[HSE] DyHoCBr2 (P3m1) (remark: 4f levels left out): calculated electronic band gap = 1.47 eV
[r²SCAN] Y2Ir3ZnGe4 (P-4m2): density of states at the Fermi energy including spin-orbit interaction = 0.47 per eV per atom
[r²SCAN] LaCu10Ag (Pmmm): ΔE_f = -0.02 eV/atom
[r²SCAN] Ta14WIr (Cmmm): average QTAIM atomic volume of Ta = 17.0 Å^3, average QTAIM atomic volume of W = 19.5 Å^3, average QTAIM atomic volume of Ir = 22.6 Å^3
[r2SCAN+rVV10] orthorhombic molybdenum trioxide (100) covered by cubic iron(110) (remark: this method failed a lab check: work of separation): W_sep = 2.04 J/m^2
[r2SCAN with spin–orbit coupling] rock-salt YSb (Fm-3m), electrons (remark: The undoped crystal's own electrons and holes change the coefficient by 10 μV/K or more up to 10²⁰ per cm³ at 300 K, up to 10²¹ at 600 K and up to 10²¹ at 900 K, and the second set's often at heavier doping and lower temperature too. Those values hang on the overlap, and on giving electrons and holes the same relaxation time. r2SCAN can close a real gap. HSE06 gives these bands no gap): Seebeck coefficient S at room temperature and doping concentration 1e+18 cm⁻³ = -8 μV K⁻¹, Seebeck coefficient S at room temperature and doping concentration 1e+19 cm⁻³ = -8 μV K⁻¹, Seebeck coefficient S at room temperature and doping concentration 1e+20 cm⁻³ = -9 μV K⁻¹, Seebeck coefficient S at room temperature and doping concentration 1e+21 cm⁻³ = -11 μV K⁻¹
[r²SCAN] HoB2C2 (P4/mbm): EFG V_zz (B) = 1.43 ×10²¹ V/m², EFG asymmetry parameter η at the B site = 0.24, B quadrupolar coupling magnitude = 1.40 MHz, B NQR frequency ν_NQR (highest line) = 0.709 MHz, EFG V_zz (C) = 1.82 ×10²¹ V/m², EFG asymmetry parameter η at the C site = 0.19
[r2SCAN+rVV10] Ca2Sb2S5 (P21/c), self-trapped electron (remark: no self-trapped carrier was found): polaron self-trapping energy = 0.00 eV